First-principles data

r²SCAN+rVV10 run on Sn2Ag3Ge3P6 [I-43m] finished: conventional cell volume = 1154 Å³, number of formula units Z = 4, volume per atom = 20.61 Å³
r²SCAN-L run on PdPtSi [P4/nmm] finished: volume of the unit cell = 89.13 Å³, number of atoms in the cell = 6
r²SCAN run on Al4SiO8 [P21] finished: unit cell volume = 840.8 Å³, number of atoms in the cell = 78
AM05 run on CaZrCu2 [P4/mmm] finished: volume of the conventional unit cell = 75.90 Å³, number of formula units Z = 1
PBEsol run on SnNbH4 [R-3m] finished: unit-cell volume (hexagonal axes, 18 atoms) = 154.8 Å³
optB88-vdW run on Pt2AlCuF12 [P-1] finished: unit-cell volume (16 atoms) = 195.0 Å³
optB86b-vdW run on LiNO3 [R-3c] finished: volume of the unit cell (hexagonal axes) = 286.5 Å³, number of formula units Z = 6
PBEsol run on Nb2MgBa3O9 [P-3m1] finished: unit-cell volume = 202.2 Å³, number of formula units Z = 1, volume per atom = 13.48 Å³
r²SCAN run on Tc2CdO6S2 [P-3m1] finished: unit cell volume = 226.2 Å³, number of atoms in the cell = 11
r²SCAN+rVV10 run on rhombohedral double perovskite OsCrSr2O6 finished: unit-cell volume (hexagonal axes, Z = 3) = 352.5 Å³
MACE-MPA-0 (machine-learned potential) run on TiZr2HfO8 [P-42m] finished: unit cell volume = 134.3 Å³, number of atoms in the cell = 12
r²SCAN run on RuCaF6 [R-3] finished: unit cell volume (hexagonal axes, 24 atoms) = 359.3 Å³